Calculated properties

Compound; Symmetry; Theory; Result
alpha-cesium chloride; #221; PBEsol, at 300 K with vibrations, on the crystal relaxed again in that; unit cell volume (2 atoms) 70.62 Å³
Ag4PdCa5; #123; HSE06; cell volume V (10 atoms) 254.8 Å³